{"compound": "K3Au", "space_group": "C2/m", "method": "r²SCAN+rVV10", "unit-cell volume [Å³]": 1478, "number of atoms in the cell": 32, "volume per atom [Å³]": 46.20}
{"compound": "NbTa₃O₁₀", "space_group": "Amm2, no. 38", "method": "DFT (PBE)", "cell volume V [Å³]": 495.8, "number of formula units Z": 2}
{"compound": "Sb2Te3", "space_group": "R-3m", "method": "r²SCAN+rVV10", "unit-cell volume (hexagonal axes) [Å³]": 494.3, "number of formula units Z": 3}
{"compound": "Ga₂Zn₆Mn", "space_group": "C2/m, no. 12", "method": "DFT (r2SCAN)", "unit cell volume [Å³]": 262.4, "number of formula units Z": 2}